[r2SCAN-L] Li3CuCl4 in #160: unit-cell volume (hexagonal axes, 24 atoms) = 470.8 Å³
[DFT (r2SCAN)] In3Sn3Mo2S4 in #156: cell volume (Z = 1) = 277.0 Å³
[DFT (r2SCAN)] CuTa3O8 in #15: unit cell volume = 558.7 Å³, number of atoms in the cell = 48
[PBE+D3] Sn2GeGa in Cm: volume of the conventional unit cell = 188.8 Å³, number of atoms in the cell = 8
[DFT (r2SCAN)] Mn3Al2C in #213: cell volume V = 281.0 Å³, number of formula units Z = 4, volume per atom = 11.71 Å³
[DFT (PBEsol)] AlGaIn6N6Sb2 in #8: unit cell volume = 565.4 Å³, number of formula units Z = 2, volume per atom = 17.67 Å³
[LAK] KPt2Se3 in #166: unit cell volume (hexagonal axes) = 950.4 Å³, number of atoms in the cell = 36
[r2SCAN+rVV10] MnAsSe4 in #12: volume of the conventional unit cell (Z = 2) = 266.8 Å³
[PW91] Ba4GeSeTe4 in #160: volume of the conventional unit cell (hexagonal axes, Z = 3) = 1166 Å³, volume per atom = 38.88 Å³
[DFT (r2SCAN)] SrSi4O9 in #188: conventional cell volume = 333.5 Å³, number of formula units Z = 2, volume per atom = 11.91 Å³
[r2SCAN+rVV10] Sr3GeO5 in P4/ncc: cell volume V (36 atoms) = 541.8 Å³
[DFT (r2SCAN)] YSc3Fe in #221: cell volume (5 atoms) = 120.7 Å³, volume per atom = 24.14 Å³
[r2SCAN+U] KFePtO4 in Pnma: unit cell volume = 378.8 Å³, number of formula units Z = 4
[DFT (r2SCAN)] W4CoNiB4 in #47: cell volume V = 102.0 Å³, number of formula units Z = 1, volume per atom = 10.20 Å³
[DFT (PBEsol)] Ta3W3C5 in #8: cell volume V = 248.9 Å³, number of atoms in the cell = 22, volume per atom = 11.31 Å³
[SevenNet-0+D3(BJ) (machine-learned potential)] InSb3SeTe5 in #6: volume of the unit cell = 302.1 Å³, number of atoms in the cell = 10